First-principles data

Compound, Symmetry, Case, Theory, Remark, Result
GaRu2Cr, Fm-3m, -, r2SCAN-L, -, density of states within about 0.2 eV of the Fermi level 1.049 states/eV per atom; mean Fermi velocity 1.786 10⁵ m/s; spin polarisation near the Fermi level 76.74 %; largest spin moment on one atom 1.578 μB
Ca2SnTe3, P-3m1, -, r²SCAN, -, lowest optical phonon at the zone centre (negative if imaginary) 50.49 cm⁻¹; mean lattice thermal conductivity at 300 K 2.010 W/(m K); lattice thermal conductivity across the c axis at 300 K 2.019 W/(m K); lattice thermal conductivity along the c axis at 300 K 1.992 W/(m K); mean lattice thermal conductivity at 300 K with a single isotope of each element 2.042 W/(m K)
monoclinic BaTi2O5 (10-1)/cubic SrTiO3 (110) interface, -, -, r2SCAN+rVV10 with HSE06 band edges, -, valence offset (film less substrate) 0.158 eV; conduction offset (film less substrate) 0.393 eV
Sb2AsS2, C2/m, "Ru at the S position (3-fold site), 1 of 12 replaced", r2SCAN+rVV10+SOC, doubtful: it includes the strain energy of another functional's geometry, substitution energy 2.8 eV